DFT results

Calculations on the (411) surface of ScPd4Au4 (I4/mmm) with DFT-r2SCAN yield a surface energy γ of 1.38 J/m^2.
With GW (G₀W₀@HSE06), we obtain for iron(II) oxide (FeO) (C2/m, no. 12) a Z factor at the valence band edge of 0.74 and a quasi-particle pole strength at the conduction band bottom of 0.82.
With DFT-r2SCAN, we obtain for Mn<sub>2</sub>Ag<sub>2</sub>GeS<sub>6</sub> (C2/m, no. 12) a cell volume per atom of 19.5 Å^3/atom.
Calculations on Ti3Pd5 (P4/mmm) (at 20 GPa) with DFT-HSE06 yield a cell volume per atom of 14.0 Å^3/atom.
With DFT (LDA), we obtain for Ga<sub>2</sub>Au<sub>2</sub>CaSr (P-3m1, no. 164) (-2% uniaxial strain along [0001]) (remark: doubtful: the k-mesh, or the interpolation on it, may be too coarse) a near-Fermi-level density of states (DOS, window half-width ≈ 0.2 eV) of 0.568 states/eV per atom.
Calculations on ammonium tin tribromide (NH<sub>4</sub>SnBr<sub>3</sub>) (R3, no. 146) with r2SCAN+rVV10 yield a m* of holes parallel to the (001) plane of 0.36 m_0 and a hole effective mass along the c axis of 0.21 m_0.
With DFT-r2SCAN, we obtain for monoclinic rubidium dihydrogen phosphate (P2<sub>1</sub>/c, no. 14) (remark: has imaginary modes; without LO-TO splitting) a highest optical phonon frequency at Γ of 2828 cm^-1.
With DFT-r2SCAN, we obtain for Hf<sub>3</sub>NiS<sub>6</sub> (R-3, no. 148) a DOS at the Fermi level (SOC included) of 0.30 per eV per atom and an E<sub>coh</sub> (SOC) of 5.57 eV atom⁻¹.
Calculations on ZnBa<sub>2</sub>F<sub>6</sub> (P2<sub>1</sub>/c, no. 14) with DFT-r2SCAN yield a m<sub>e</sub>* (DOS) of 0.53 m_0, a conduction-band effective DOS at 300 K of 9.7e+18 per cm³, an energy separation to the next conduction band of 1.69 eV, a m<sub>h</sub>* of 36 m_0, a hole DOS effective mass of 18 m_0 and an effective density of states in the valence band at 300 K of 1.9e+21 per cm³.
With DFT-r2SCAN, we obtain for GaZn<sub>2</sub>MgN<sub>3</sub> (P6<sub>3</sub>mc, no. 186) a shear modulus of 79 GPa and a modulus of elasticity of 201 GPa.
With DFT-r2SCAN, we obtain for Pt<sub>2</sub>FeW (P4/mmm, no. 123) a C13 of 171.2 GPa, a C33 of 392.9 GPa, a C44 of 133.2 GPa, a maximum atom-resolved spin moment of 3.287 μ_B, a μ<sub>orb</sub> of the most magnetic element of 0.057 μ_B and a Hill-averaged Poisson ratio of 0.280.
With rev-vdW-DF2, we obtain for MoW3Se7Te (P3m1) an effective mass of electrons of 0.64 m_0.